r²SCAN+rVV10 predicts that La3MgAlSe7 in P63 has a mean vibrational wavenumber of the La sublattice of 102 cm^-1, a mean vibrational wavenumber of the Mg sublattice of 228 cm^-1, a mean vibrational wavenumber of the Al sublattice of 319 cm^-1 and a mean vibrational wavenumber of the Se sublattice of 137 cm^-1.
r²SCAN+rVV10 shifted to the HSE06 gap gives cesium cerium actinium sulfide (Cs4CeAc3S8) in No. 166 an ordinary refractive index at 589 nm of 2.01 and a n (E ∥ c, λ = 589 nm) of 1.95.
r2SCAN gives LaRuZn2 in Pnma an elastic stiffness constant C11 of 122 GPa, an elastic stiffness constant C12 of 76.9 GPa, an elastic stiffness constant C13 of 70.7 GPa, an elastic stiffness constant C22 of 122 GPa, an elastic stiffness constant C23 of 67.1 GPa and an elastic stiffness constant C33 of 103 GPa.
r2SCAN gives the Y-Sc-Pd-Al compound Y2ScPd5Al2 in No. 127 an interband ε2 at 0.5 eV of 77, an interband ε2 at 0.75 eV of 31, an interband ε2 at 1 eV of 27, an interband ε2 at 1.25 eV of 16, an interband ε2 at 1.5 eV of 11 and an interband ε2 at 2 eV of 8.1.
r2SCAN gives Nb4AuGaC2 in P-6m2 a modulus of rigidity (G) of 100 GPa, a modulus of elasticity in tension of 258 GPa, a Poisson's ratio σ of 0.28, a ρ of 9.34 g/cm³, a B of 199 GPa and a universal anisotropic index of 0.07.
r²SCAN+rVV10 gives Bi2Te2S in R3m a phonon free energy Fph(50 K) of 17 meV per atom, a phonon free energy Fph(100 K) of 9 meV per atom, a phonon free energy Fph(200 K) of -22 meV per atom, a phonon free energy Fph(298 K) of -65 meV per atom, a phonon free energy Fph(600 K) of -241 meV per atom and a phonon free energy Fph(1000 K) of -534 meV per atom.
HSE06 predicts that ordered Cr3Sn0.5Ge0.5 in No. 164 ((2,2) superlattice) has a calculated band gap Eg of 0.00 eV.
r2SCAN gives zirconium rhodium germanide (Zr2RhGe2) in No. 12 an elastic stiffness constant C11 of 240 GPa, an elastic stiffness constant C12 of 135 GPa, an elastic stiffness constant C13 of 105 GPa, an elastic stiffness constant C22 of 233 GPa, an elastic stiffness constant C23 of 110 GPa and an elastic stiffness constant C33 of 246 GPa.
r²SCAN + SOC predicts that mobile electrons in potassium sodium titanium oxide (KNaTiO3) in No. 15 (remark: The electrons are so heavy that they may hop rather than move in bands, which the calculation assumes) has a Seebeck coefficient α for a doping density of 1e+18/cm³ at 600 K of -786 μV K⁻¹, a Seebeck coefficient α for a doping density of 1e+19/cm³ at 600 K of -587 μV K⁻¹, a Seebeck coefficient α for a doping density of 1e+20/cm³ at 600 K of -389 μV K⁻¹ and a Seebeck coefficient α for a doping density of 1e+21/cm³ at 600 K of -194 μV K⁻¹.
r2SCAN predicts that the V-W-Ti compound V2WTi in No. 225 (under 3 GPa pressure) has a lowest zone-centre optic mode frequency (negative when imaginary) of 184.6 cm^-1.
r2SCAN predicts that TmZn3P3 in P63/mmc (remark: 4f levels left out) has an E above hull of 0.0 meV per atom and a ρ of 5.72 g/cm³.
r2SCAN predicts that BaPtAl3 in I4mm has an E_form of -0.65 eV/atom.
r2SCAN predicts that TbYO2Te in P21/m (remark: 4f levels left out) has an E above hull of 0.0 meV per atom, a ρ of 6.61 g/cm³ and a formation enthalpy with spin-orbit coupling of -3.269 eV/atom.
r²SCAN with HSE06 band edges predicts that a Ta-on-Y antisite defect in M'-type yttrium tantalate has a charge-state transition level (+1/+2) referenced to the VBM of 4.01 eV, a charge-state transition level (+1/+2) under the CBM of 1.67 eV, a charge-state transition level (0/+1) referenced to the VBM of 4.80 eV, a charge-state transition level (0/+1) under the CBM of 0.88 eV, a charge-state transition level (-1/0) referenced to the VBM of 4.94 eV and a charge-state transition level (-1/0) under the CBM of 0.74 eV.
r²SCAN+rVV10 gives mercury cadmium sulfide (Hg2CdS3) in No. 36 (300 K) a κ_lat of 0.56 W/(m·K), a kL (no isotope scattering) of 0.56 W/(m·K), a κL at 100 nm grain size of 0.50 W/(m·K), a thermal diffusivity α (lattice only) of 0.37 mm²/s, a CV per unit volume of 1.53 MJ/(m³ K) and an anharmonic phonon line width in % of frequency (heat-capacity-weighted average) of 7.1.
an independent-particle absorption spectrum (r²SCAN, shifted to r²SCAN+rVV10's gap) predicts that thallium indium selenide (TlIn5Se7) in No. 11 has a calculated energy of the absorption threshold above the fundamental gap of 0.61 eV.
HSE06 predicts that barium bismuth zirconium oxide (Ba3BiZr2O9) in No. 164 has a calculated band gap Eg of 0.69 eV.
r²SCAN+rVV10 predicts that the Al(111)–single-layer MoTe2 interface has an ideal work of separation (unrelaxed) of 0.424 J m⁻², a vertical separation dz at the interface of 3.26 Å and a contact work function of 4.04 eV.
Meep, on r²SCAN gives the Sr-Pd-Ag compound SrPd4Ag8 in No. 139 a polarization contrast ratio of the wire grid at a wavelength of 365 nm of 19.1 dB and a TM transmittance of the wire grid at 365 nm of 63 %.
HSE06 gives zirconium palladium aluminum silicide (Zr3PdAl3Si2) in No. 189 a lowest zone-centre optic mode frequency (negative when imaginary) of 68.02 cm^-1.
r2SCAN predicts that the (100) surface of Mg2CdZnO4 in I-42m (4.7 Å film) has a surface IP of 6.07 eV.
r2SCAN predicts that Fe4Pd5Pt4 in I4/m has an E_form of -0.23 eV/atom.
r2SCAN gives Sr3UO6 in P21/c a strongest IR peak position of 483 cm^-1, an absolute infrared intensity of the most intense band of 1415 km/mol, a combined IR intensity of all vibrational modes of 7435 km/mol and a highest polar LO phonon frequency of 660 cm^-1.
r²SCAN+rVV10 predicts that indium bismuth telluride (In4BiTe2) in No. 141 has a density of states at the Fermi level with spin-orbit coupling of 0.40 per eV per atom.
r²SCAN shifted to the HSE06 gap predicts that AgIn(HPO4)2 in P21/c has a direct optical absorption onset E_onset at 1 μm⁻¹ of 5.68 eV, a calculated energy difference ΔE (absorption onset minus band gap) of 1.24 eV, a direct optical absorption onset E_onset at 10 μm⁻¹ of 7.33 eV, an α_direct at λ = 589 nm of 0.00 per μm and an ideal solar cell efficiency η (thickness L = 0.5 μm, direct absorption) of 0.0 %.
r²SCAN+rVV10, against HSE06's band edges predicts that interstitial N in Ba2Cu2S3 in C2/m has an EC − ED of 1.21 eV, an acceptor ionisation energy (EA − EV) of 0.43 eV and an energy separation between the deepest defect level and the nearest band edge of 0.56 eV.
r2SCAN predicts that the Ba-Pd-Zn-Sn compound Ba2PdZn3Sn4 in No. 115 has an electric field gradient Vzz at Ba of -2.76 ×10²¹ V/m², an electric field gradient asymmetry η at the barium nucleus of 0.25, a Ba NQCC (absolute value) of 15.8 MHz, a position of the highest-frequency peak in the barium NQR spectrum of 7.97 MHz, an electric field gradient Vzz at Pd of -0.34 ×10²¹ V/m² and an electric field gradient asymmetry η at the palladium nucleus of 0.00.
rVV10 predicts that AgGaP2Se4S2 in No. 5 (remark: doubtful) has a harmonic mean of the directional hole effective masses of 0.648 m_e.
r2SCAN predicts that the Zr-Cu-Al compound ZrCu4Al8 in No. 139 has a volume per atom of 14.5 Å^3/atom.
r2SCAN predicts that the La-Ru-Pd compound La4Ru2Pd in No. 43 has an electric field gradient Vzz at Ru of -10.5 ×10²¹ V/m², an electric field gradient asymmetry η at the ruthenium nucleus of 0.29, a Ru NQCC (absolute value) of 117 MHz, a position of the highest-frequency peak in the ruthenium NQR spectrum of 34.6 MHz, an electric field gradient Vzz at Pd of -6.50 ×10²¹ V/m² and an electric field gradient asymmetry η at the palladium nucleus of 0.71.
r²SCAN+U gives CuFeF6 in R-3 an occupation n_3d per Cu atom of 8.7, a band center ε_3d − E_VBM of occupied Cu states of -4.72 eV, an occupation n_3d per Fe atom of 5.5, a band center ε_3d − E_VBM of occupied Fe states of -4.98 eV, an occupation n_2p per F atom of 5.6 and a band center ε_2p − E_VBM of occupied F states of -2.09 eV.
r²SCAN + SOC gives p-type carriers in potassium monophosphide in No. 19 a Seebeck coefficient α for a doping density of 1e+18/cm³ at 900 K of 741 μV K⁻¹, a Seebeck coefficient α for a doping density of 1e+19/cm³ at 900 K of 548 μV K⁻¹, a Seebeck coefficient α for a doping density of 1e+20/cm³ at 900 K of 353 μV K⁻¹ and a Seebeck coefficient α for a doping density of 1e+21/cm³ at 900 K of 180 μV K⁻¹.